PBEsol on HSE06 bands with spin–orbit coupling run on wurtzite BeSe (P63mc) finished: hole mobility at 300 K (along c) = 196.8 cm²/(V s)